First-principles data

Zn8SeTe7 (space group P-4m2); PBEsol (remark: doubtful); mean phonon thermal conductivity κ_ph at a temperature of 300 K 12.48 W m-1 K-1; κ_L (⊥ c, 300 K) 12.43 W m-1 K-1; lattice thermal conductivity parallel to c (300 K) 12.56 W m-1 K-1; lattice thermal conductivity (κ_xx + κ_yy + κ_zz)/3 at 300 K with one isotope per element 12.82 W m-1 K-1
Li4ZnN2 (space group R-3m); r2SCAN; mean phonon thermal conductivity κ_ph at a temperature of 300 K 6.672 W m-1 K-1; κ_L (⊥ c, 300 K) 5.703 W m-1 K-1; lattice thermal conductivity parallel to c (300 K) 8.610 W m-1 K-1; lattice thermal conductivity (κ_xx + κ_yy + κ_zz)/3 at 300 K with one isotope per element 6.852 W m-1 K-1